Cu2CdSnTe2S2 in Fmm2, Er on Cd's site, in the growth that favours it most by r2SCAN+rVV10 with HSE06 band edges => formation energy with the Fermi level at midgap 1.39 eV
Cd2GeSiP4 in I-4, As on Si's site, in the growth that favours it most by r2SCAN with HSE06 band edges => formation energy with the Fermi level at midgap 1.30 eV